First-principles data

formula & space group & functional & electron density-of-states effective mass [m₀] & effective conduction band density of states (300 K) [cm^-3] & ΔE to next CB (same spin) [eV] & m_h* [m₀] & m_dh* [m₀] & N_v at room temperature [cm^-3] \\
\hline
K3ZnMn2F9 (potassium zinc manganese fluoride) & P-3m1 & r2SCAN+U & 0.52 & 9.3e+18 & 1.71 & 22 & 31 & 4.3e+21 \\